TiHfCSe (P-6m2, no. 187) / DFT (r2SCAN) / bulk modulus K 167 GPa
Pt5PdFe6 (Immm, no. 71) / DFT (r2SCAN) / bulk modulus K 210 GPa
Nb2S3 (P21/m, no. 11) / DFT (r2SCAN) / bulk modulus K 88 GPa
Ru3Ba2O9 (I23, no. 197) / DFT (r2SCAN) / bulk modulus K 93 GPa